Simulation summary

SrNi5Si3 [Cmcm] | r2SCAN | total spin moment per formula unit: 0.00 μB
La2(CO3)3 [R-3c] | HSE06 | total spin moment: 0.00 μB/formula unit
Ho<sub>3</sub>IO<sub>8</sub> [R-3m] | PBE (remark: 4f moments left out) | net moment per formula unit: 0.00 μB
Sc<sub>2</sub>S<sub>5</sub> [Cc] | r2SCAN+rVV10 | magnetic moment: 0.00 μB per formula unit
CaAg2Te2 [P-3m1] | r2SCAN+rVV10 | magnetic moment per formula unit: 0.00 μB
CaMg2N2 [P-3m1] | r2SCAN+rVV10 | magnetic moment: 0.00 μB per formula unit
TiSi2 [I4/mmm] | r2SCAN | net magnetic moment per f.u.: 0.00 Bohr magnetons
CrAg<sub>2</sub> [I4/mmm] | WC | total magnetic moment: 0.00 μB per formula unit
V<sub>2</sub>NbMoO<sub>8</sub> [Pm] | r2SCAN (remark: another spin order may be lower) | magnetic moment per formula unit: 4.09 μB
NiPd [P-6m2] | LAK | total magnetic moment: 1.19 μB per formula unit
KCuHfTe<sub>2</sub>S [Cmcm] | r2SCAN+rVV10 | net magnetic moment: 0.00 μB/formula unit
GaSb<sub>24</sub>As<sub>7</sub>S<sub>48</sub> [Cm] | r2SCAN+rVV10 | net magnetic moment: 0.00 μB per formula unit